Computed values

Formula, Space group, Method, Result
LuO4Sr, Cm, r2SCAN, unit cell volume 169.8 Å³; number of formula units Z 2; volume per atom 14.15 Å³
AgAlSSe, Cc, r2SCAN, unit cell volume 365.3 Å³; number of formula units Z 4